According to r2SCAN+rVV10, Tl2Y2US6 (space group C2/m) has a first-neighbor distance r(U–S) of 2.70 Å, a first-neighbor distance r(Y–S) of 2.73 Å and a first-neighbor distance r(Tl–S) of 3.22 Å. According to r2SCAN, Na2TlInF6 (space group R3) has a first-neighbor distance r(In–F) of 2.08 Å, a first-neighbor distance r(Na–F) of 2.23 Å and a first-neighbor distance r(Tl–F) of 2.61 Å. According to r2SCAN, BaMo4O8(PO4)2 (space group I-42m) has a first-neighbor distance r(P–O) of 1.54 Å, a first-neighbor distance r(Mo–O) of 1.69 Å and a first-neighbor distance r(Ba–O) of 2.90 Å. According to r2SCAN, Ta5Ge3 (space group P63/mcm) has a first-neighbor distance r(Ta–Ge) of 2.63 Å and a Ta–Ta nearest-neighbor distance of 2.65 Å. At the r2SCAN level, Pd14PtAl (space group Amm2) shows a first-neighbor distance r(Pd–Al) of 2.72 Å, a Pd–Pd nearest-neighbor distance of 2.73 Å and a first-neighbor distance r(Pd–Pt) of 2.73 Å. According to r2SCAN+rVV10, C11H8Br3HgN3O (space group C2/m) has a first-neighbor distance r(N–H) of 1.02 Å, a first-neighbor distance r(C–H) of 1.08 Å, a first-neighbor distance r(C–O) of 1.22 Å, a first-neighbor distance r(C–N) of 1.32 Å, a C–C nearest-neighbor distance of 1.38 Å and a first-neighbor distance r(C–Br) of 1.90 Å. At the r2SCAN+U level, MgNiNpO6 (space group C2/c) shows a first-neighbor distance r(Ni–O) of 1.87 Å, a first-neighbor distance r(Np–O) of 1.95 Å and a first-neighbor distance r(Mg–O) of 2.09 Å. At the r2SCAN level, Sc2VRh5B2 (space group P4/mbm) shows a first-neighbor distance r(Rh–B) of 2.18 Å, a first-neighbor distance r(V–Rh) of 2.63 Å and a first-neighbor distance r(Sc–B) of 2.66 Å. According to r2SCAN+rVV10, AgGa2Se4 (space group P-42m) has a first-neighbor distance r(Ga–Se) of 2.41 Å and a first-neighbor distance r(Ag–Se) of 2.59 Å. According to r2SCAN, Sc2MgZr5 (space group Amm2) has a Zr–Zr nearest-neighbor distance of 3.15 Å, a first-neighbor distance r(Sc–Mg) of 3.17 Å and a first-neighbor distance r(Sc–Zr) of 3.18 Å. At the r2SCAN+U level, Ba2Cu(AsO4)2 (space group C2/m) shows a first-neighbor distance r(As–O) of 1.66 Å, a first-neighbor distance r(Cu–O) of 1.95 Å and a first-neighbor distance r(Ba–O) of 2.61 Å. At the r2SCAN level, LaYPt4In2 (space group P-6m2) shows a first-neighbor distance r(Pt–In) of 2.76 Å, a first-neighbor distance r(Y–Pt) of 3.01 Å and a first-neighbor distance r(La–Pt) of 3.10 Å. At the r2SCAN level, Cs6CdF8 (space group R-3) shows a first-neighbor distance r(Cd–F) of 2.27 Å and a first-neighbor distance r(Cs–F) of 2.90 Å. According to r2SCAN, Ca3TaNb3N8 (space group R-3m) has a first-neighbor distance r(Ta–N) of 2.10 Å, a first-neighbor distance r(Nb–N) of 2.14 Å and a first-neighbor distance r(Ca–N) of 2.41 Å. At the r2SCAN level, Ca3Pt2Ga9 (space group Immm) shows a first-neighbor distance r(Pt–Ga) of 2.54 Å, a Ga–Ga nearest-neighbor distance of 2.60 Å and a first-neighbor distance r(Ca–Ga) of 3.09 Å. According to r2SCAN+rVV10, Rb6BrF5 (space group C2/m) has a first-neighbor distance r(Rb–F) of 2.65 Å and a first-neighbor distance r(Rb–Br) of 3.19 Å.